Li2UPuBr8 [P2/m] by r2SCAN+U → unit cell volume (12 atoms) 383.8 Å³, volume per atom 31.98 Å³